Computed values

Formula & Symmetry & Method & Result \\
\hline
monoclinic IrBiP (iridium bismuth phosphide) & P2$_1$/c & PET-MAD-S 1.6 (machine-learned potential) & cell volume 240.1 Å³; number of formula units Z 4 \\
trigonal Mg-Ir-Cu compound Mg$_6$IrCu$_2$ & P$\bar{3}$m1 & LAK & volume of the unit cell 155.3 Å³; number of formula units Z 1; volume per atom 17.26 Å³ \\
hexagonal VMoC$_2$ (vanadium molybdenum carbide) & P6$_3$/mmc & DFT (r2SCAN) & conventional cell volume 79.28 Å³; number of atoms in the cell 8 \\
CaAg2SiS4 & I222 & hybrid DFT (HSE06) & volume of the conventional unit cell 344.4 Å³; number of formula units Z 2 \\
InGaP2 & Cm & PET-OMat-S (machine-learned potential) & cell volume V (24 atoms) 564.6 Å³ \\
tetragonal KLaTi$_2$O$_6$ (potassium lanthanum titanium oxide) & I$\bar{4}$2m & DFT (PBE) & volume of the conventional unit cell 243.2 Å³; number of atoms in the cell 20; volume per atom 12.16 Å³ \\
cubic GeHfO$_3$ & Pm$\bar{3}$m & DFT (r2SCAN) & unit-cell volume 67.16 Å³; number of formula units Z 1; volume per atom 13.43 Å³ \\
La2Ni2Ga3Al & Amm2 & r2SCAN+rVV10 & unit-cell volume 315.8 Å³; number of formula units Z 2; volume per atom 19.74 Å³ \\
orthorhombic SnZr$_2$SiO$_8$ & Cmm2 & r2SCAN+rVV10 & volume of the unit cell 269.2 Å³; number of atoms in the cell 24 \\
tetragonal SrMgS$_2$ (strontium magnesium sulfide) & P4/mmm & PET-MAD-S 1.6 (machine-learned potential) & volume of the conventional unit cell (4 atoms) 92.94 Å³ \\
Nb5Mo & P-3m1 & WC & unit cell volume 103.6 Å³; number of atoms in the cell 6; volume per atom 17.26 Å³ \\
double perovskite Sr$_2$EuSbO$_6$ & - & DFT (r2SCAN) & conventional cell volume (20 atoms) 288.4 Å³ \\
AuCdPb8 & C222 & PET-OMAD-S (machine-learned potential) & unit cell volume (20 atoms) 584.6 Å³ \\
Li8MgGe & P4/n & DFT (PBE) & unit cell volume 353.0 Å³; number of atoms in the cell 20 \\
C13H12O5 & P21 & r2SCAN+rVV10 & conventional cell volume 543.0 Å³; number of formula units Z 2 \\
monoclinic Zr$_4$CO$_3$ & P2/m & DFT (r2SCAN) & unit cell volume (Z = 1) 98.70 Å³ \\